| compound | symmetry | method | total magnetic moment per formula unit [μB] |
|---|---|---|---|
| CsPd₂F₅ | Imma | r2SCAN | 0.00 |